Calculated properties

| Crystal | Space group | Case | measured | Functional | Remark | Result |
|---|---|---|---|---|---|---|
| Th3P4-type La₃Te₄ | - | - | superconducting temperature = 5.3 K (Th3P4 type) | PBEsol + spin-orbit coupling | - | electron-phonon coupling strength 0.65; partial λ of the lowest three phonon branches relative to λ_tot 8 %; Tc 2.3 K; anisotropic superconducting transition temperature 2.5 K; Tc^McMillan 2.5 K; Allen–Dynes Tc 2.6 K |
| Ni1 O6 Pt1 Rh2 | R3 | - | - | r²SCAN+U | the magnetic order is undecided | maximum local magnetic moment 1.66 Bohr magnetons; saturation magnetic polarisation Js 0.22 T; ferromagnetic stabilization energy relative to the lowest competing magnetic order 0.0 meV per magnetic atom |
| Ba6PtNi | P-31c | (10-10) surface, 13.2 Å film | - | DFT-r2SCAN | - | γ_surf 0.40 J/m2 |
| Sr2NiAuAs2 | P-6m2 | - | - | DFT-r2SCAN | - | σ_abs/V for a small spherical nanoparticle in water at λ = 400–700 nm 17 μm²/μm³; σ_abs/V for a small spherical nanoparticle in water at λ = 700–1350 nm 8.6 μm²/μm³ |